Calculated properties

Task: estimate the r²SCAN result for Al4Co5Fe [#123].
Answer: net magnetization 0.56 μB per atom

Q: What does r²SCAN give for La2Tl [#62]?
A: The net magnetization is 0.33 μB per atom.